First-principles data

With RPBE, we obtain for tetragonal LaOCl (P4/nmm, #129) a volume of the conventional unit cell of 123.7 Å³, a number of formula units Z of 2 and a volume per atom of 20.61 Å³. With r²SCAN+rVV10, we obtain for CoNi2Bi2S2 (C2/m) a unit cell volume (28 atoms) of 499.2 Å³.